First-principles data

DFT (r2SCAN) run on MoNiIr in P21/m finished: D(E_F) = 0.74 per eV per atom